DFT results

(100) tetragonal CaRuCoAs2 surface (No. 119), 4.0 Å thin film by PBEsol+DMFT => electronic heat capacity coefficient γ 18.685 mJ/(mol K²)
rhombohedral LaCuO3, +1% [11-20] uniaxial strain by PBEsol+DMFT => electronic heat capacity coefficient γ 3.630 mJ/(mol K²)